DFT results

LiCd7PdRh15O32 (R3m, no. 160) | HSE06 | calculated E_gap 1.43 eV